Computed values

NaCo(CO3)2 (No. 147) / r2SCAN / cell volume V (Z = 1): 104.7 Å³
AgNCO (No. 160) / PBE / cell volume V (hexagonal axes): 195.3 Å³ / number of atoms in the cell: 12
Zr4C2SbP (P-6m2) / HSE06 / cell volume V (8 atoms): 133.2 Å³
WCo8 (No. 139) / PET-OMat-S (machine-learned potential) / cell volume V: 202.2 Å³ / number of formula units Z: 2
Cs2PdCl4 (No. 123) / PBEsol / cell volume V (7 atoms): 251.7 Å³
Nb4Ir5Zn (No. 123) / MACE-MPA-0 (machine-learned potential) / cell volume V (10 atoms): 158.1 Å³
Ga2GeO5 (No. 15) / r2SCAN / cell volume V: 716.2 Å³ / number of formula units Z: 8
Hf2Si3C5 (No. 119) / r2SCAN / cell volume V: 248.3 Å³ / number of atoms in the cell: 20
SrAuPtSi2 (No. 119) / r2SCAN / cell volume V (10 atoms): 191.1 Å³
Gd5Si3 (P63/mcm) / r²SCANh / cell volume V: 410.1 Å³ / number of atoms in the cell: 16 / volume per atom: 25.63 Å³
Cs6ZnTl6Ge6 (No. 205) / r2SCAN / cell volume V: 3272 Å³ / number of atoms in the cell: 76 / volume per atom: 43.05 Å³
NaAcCd2O4 (No. 139) / r2SCAN / cell volume V (Z = 2): 234.6 Å³
AlGaSb2 (No. 115) / SevenNet-l3i5 (machine-learned potential) / cell volume V: 119.7 Å³ / number of formula units Z: 1
ZrTi3Co2Pb2 (No. 6) / MS-B86bl / cell volume V: 146.8 Å³ / number of formula units Z: 1
ordered Mg0.5Zn0.5O (No. 123) / r²SCAN+rVV10 / cell volume V (4 atoms): 37.80 Å³
MnZnCl2Br2 (No. 12) / LDA / cell volume V (Z = 2): 258.0 Å³
KY2CuS4 (No. 63) / r2SCAN / cell volume V (32 atoms): 727.4 Å³
Sn2ZrTiO6 (No. 99) / revPBE / cell volume V: 149.6 Å³ / number of formula units Z: 1
Mn12F23 (No. 44) / r²SCAN+U+rVV10 / cell volume V (70 atoms): 927.5 Å³
Ni2HfGa (Fm-3m) / r2SCAN / cell volume V (Z = 4): 217.8 Å³ / volume per atom: 13.61 Å³
Mg3Lu4Ga (No. 123) / r2SCAN / cell volume V (8 atoms): 194.6 Å³
Au3Cu (No. 123) / EAM (force field) / cell volume V (4 atoms): 61.60 Å³
ZrVPd6 (No. 123) / r2SCAN / cell volume V: 122.7 Å³ / number of formula units Z: 1 / volume per atom: 15.34 Å³
KNbO3 (Pm-3m) / SevenNet-0 (machine-learned potential) / cell volume V (Z = 1): 66.82 Å³ / volume per atom: 13.36 Å³
Lu2O3 (No. 164) / PBE / cell volume V (Z = 1): 62.42 Å³
MgBe2Cl6 (C222) / r2SCAN / cell volume V (18 atoms): 413.6 Å³ / volume per atom: 22.98 Å³
KC2PO4N4H6 (No. 43) / r2SCAN / cell volume V: 1452 Å³ / number of formula units Z: 8 / volume per atom: 10.08 Å³
C4H12I2CuN20 (No. 104) / SevenNet-l3i5+D3(BJ) (machine-learned potential) (remark: doubtful: it relaxed to a cell whose proportions differ from the given one's by over 8%) / cell volume V (Z = 2): 912.6 Å³
La4LuSc3O12 (No. 2) / PET-OMAD-S+D3(BJ) (machine-learned potential) / cell volume V (20 atoms): 267.4 Å³
Sc2Co3Cu3Au (No. 8) / PBEsol / cell volume V: 241.7 Å³ / number of atoms in the cell: 18
TlGaSeTe (No. 187) / PBE+D3(BJ) / cell volume V (Z = 2): 238.5 Å³ / volume per atom: 29.81 Å³
MgGa2SiN4 (No. 25) / PET-MAD-S 1.6 (machine-learned potential) / cell volume V: 88.64 Å³ / number of formula units Z: 1 / volume per atom: 11.08 Å³